Simulation summary

* CaLaSi (I4/mmm, tetragonal): r2SCAN D_calc 3.94 g/cm³, decomposition energy (negative if stable) 68 meV atom⁻¹, cohesive energy (E_coh) 4.12 eV/atom, N(E_F) 0.35 per eV per atom